Computed values

Crystal; Space group; Theory; Volume [Å³ per atom]
orthorhombic Au3BaLa; #63; r²SCAN; 28.3